First-principles data

fluorite-type SrCl2 by r2SCAN+D3(BJ) → static dielectric constant 7.1; vs experiment: static permittivity = 9.19 (298 K)
rhombohedral BiPaO4 (R-3m, no. 166) by DFT (r2SCAN) → static dielectric constant 67.5
monoclinic NaN3 (C2/m, no. 12), pressure: 1.5 GPa by DFT (PBEsol) → static dielectric constant 4.6; vs experiment: NaN3 (R-3m) at ambient pressure: static permittivity = 6.4
pyrochlore Sc2Si2O7 (Fd-3m), at 6 GPa by DFT (PBEsol) → static dielectric constant 20.5
orthorhombic SnICl (Pnma, no. 62) by r2SCAN+rVV10 → static dielectric constant 39.1
Ho2Ge2O7 (Fd-3m) by DFT (r2SCAN) → static dielectric constant 17.2
triclinic BaGa2SiS6 (P1, no. 1) by r2SCAN+rVV10 → static dielectric constant 11.5
A-type La2O3, (0001) biaxial strain, ε = -3% by DFT (PBEsol) → static dielectric constant 23.3; vs experiment: unstrained La2O3 (P-3m1): static permittivity = 30 (approximate)
Cs2SrTa2O7 (C2/c) by DFT (r2SCAN) → static dielectric constant 8.1
ScZnInO4 (R3m), +2% biaxial strain in the (0001) plane by DFT (PBEsol) → static dielectric constant 14.3
ScP (F-43m) by DFT (PBEsol) → static dielectric constant 13.0
hexagonal NaSnF3 (P63mc, no. 186) by DFT (r2SCAN) → static dielectric constant 5.1
GaAlF6 (Imma) by r2SCAN+rVV10 → static dielectric constant 3.9
NaAlSiO4 (P21/c) by r2SCAN+rVV10 → static dielectric constant 6.0; vs experiment: NaAlSiO4 (nepheline, P63): static permittivity = 6.2 (at 50 Hz)
rhombohedral TbBiTe3 (R3m, no. 160) by r2SCAN+rVV10 → static dielectric constant 31.1
monoclinic TiOF2 (Cc, no. 9) by r2SCAN+rVV10 → static dielectric constant 66.0
trigonal Li3Lu(BO3)2 (P-3, no. 147) by DFT (r2SCAN) → static dielectric constant 11.8
Lu2CdS4 (Fd-3m) by r2SCAN+rVV10 → static dielectric constant 12.6
tetragonal PbTiO3 (P4mm, no. 99), ε_biax = +2% in the (001) plane, all other strains zero by DFT (PBEsol) → static dielectric constant 112.7; vs experiment: unstrained PbTiO3 (P4mm): static permittivity = 200 (ceramic, approximate)
InO(OH) (Pmn21) by DFT (r2SCAN) → static dielectric constant 10.4
tetragonal PbZn2S2Se (I-4m2, no. 119) by DFT (PBEsol) (remark: doubtful) → static dielectric constant 11.9
cubic CaCl2 (Fm-3m, no. 225), [110], [001] shear strain component = +1.12% by DFT (PBEsol) → static dielectric constant 9.8; vs experiment: unstrained CaCl2 (deformed rutile, Pnnm): static permittivity = 10.5
orthorhombic TiSiO4 (Cmmm, no. 65) by DFT (PBEsol) (remark: doubtful) → static dielectric constant 102.4; vs experiment: Ti0.5Si0.5O2 (alloy): static permittivity = 23 (sol-gel film calcined at 600 C, 0.5 kHz to 13 MHz, approximate)
half-Heusler HfPtGe by DFT (LDA) → static dielectric constant 20.1
rhombohedral ordered Mg0.5Zn0.5Se (R-3m, no. 166) by PW91 (remark: doubtful) → static dielectric constant 50.4
monoclinic ordered W0.25Mo0.75S2 (Cm, no. 8), [001] axis strained uniaxially by +0.5% by PBE+D3(BJ) → static dielectric constant 12.9
NaCl-type BaS, pressure: 1 GPa by DFT (PBEsol) → static dielectric constant 14.1; vs experiment: BaS (Fm-3m) at ambient pressure: static permittivity = 11.3
monoclinic Al2O2(C4O4) (C2/m, no. 12) by r2SCAN+rVV10 → static dielectric constant 5.4
monoclinic NaPb2SbTe4 (Cm, no. 8) by r2SCAN+rVV10 → static dielectric constant 155.0
tetragonal LiCdPS4 (I-4, no. 82) by DFT (r2SCAN) → static dielectric constant 7.8
cubic Cs2LiBiBr6 (Fm-3m, no. 225), [111] axis strained uniaxially by -1% by DFT (PBEsol) → static dielectric constant 16.0
C (Fd-3m), -1.5% uniaxial strain along [110] by DFT (PBEsol) → static dielectric constant 5.9; vs experiment: unstrained C (cubic, Fd-3m): static permittivity = 5.7